DFT results

Ge2Al2Se5 (space group P-3m1)
functional: rev-vdW-DF2
cell volume V: 198.3 Å³
number of atoms in the cell: 9
volume per atom: 22.03 Å³

Cu2HgSiS4 (space group I-42m)
functional: DFT (LDA)
conventional cell volume: 293.0 Å³
number of atoms in the cell: 16
volume per atom: 18.31 Å³

MoMnAs2 (space group Pmn2_1)
functional: DFT (r2SCAN)
unit cell volume (8 atoms): 128.9 Å³

HgCdC4N4S4 (space group I-4)
functional: vdW-DF3-opt1
unit cell volume (28 atoms): 524.5 Å³